When orthorhombic Bi1 O6 Sc3 in Pbcm is calculated with r²SCAN+rVV10, the volume is 13 A^3/atom.
We ran MACE-MPA-0 (machine-learned potential) on hexagonal Al3 Ti4 in P6/mmm and found that its volume is 16 A^3/atom.
When rhombohedral tetraphosphorus nonaoxide in R-3c is calculated with r²SCAN+rVV10, the volume is 12 A^3/atom.
When monoclinic Ag1 B1 Se2 in Cc is calculated with HSE06, the volume is 25 A^3/atom.
We ran r2SCAN on hexagonal Ti4 Zr3 in P63/m and found that its volume is 20 A^3/atom.
When orthorhombic Ba2 Cr1 H1 O3 in Immm is calculated with r2SCAN, the volume is 15 A^3/atom.